Computed values

formula, space group, case, functional, distance from S to its farthest first-shell neighbor [angstrom], average strain perpendicular to the loading direction [%]
AgBi3S6, P-1, -0.8% uniaxial strain along [010], r²SCAN, 3.044, 0.403